Computed values

breyite (CaSiO3) (P-1), Sc_Ca center (site 1 of 3), 1 in 6; DFT-PBEsol (remark: doubtful: the moment doesn't fit the electron count, so bands are partly filled on this k-mesh); net spin moment of the cell 0.611 μB; largest spin moment on one atom 0.382 μB
FeSi-type RuSi, Ir_Ru center, 12.5% Ir; DFT-PBEsol; net spin moment of the cell 0.990 μB; largest spin moment on one atom 0.128 μB
KBaCoH6 (F-43m), V_K× center, 36-atom cell; DFT-r2SCAN; net spin moment of the cell 1 μB; largest spin moment on one atom 0.250 μB
Pd6NiCu (P4/mmm), Ni_Cu× center, 32-atom cell; DFT-PBEsol (remark: doubtful); net spin moment of the cell 7.058 μB
NaCu2H2Se2O10 (C2/m), V_Cu× center, 34-atom cell; PBEsol+U; net spin moment of the cell 1 μB; largest spin moment on one atom 0.392 μB
KAuCdS2 (P2/c), P_S center, 1 in 12; DFT-PBEsol; net spin moment of the cell 1 μB; largest spin moment on one atom 0.271 μB
K2NiF4-type Ca2SiO4, Sb_Ca center, 1 in 10; r²SCAN+rVV10; net spin moment of the cell 1 μB; largest spin moment on one atom 0.170 μB
SrAgO2 (C2/m), Pt_Ag center (10-fold site), 1 in 6; DFT-r2SCAN; net spin moment of the cell 1 μB; largest spin moment on one atom 0.478 μB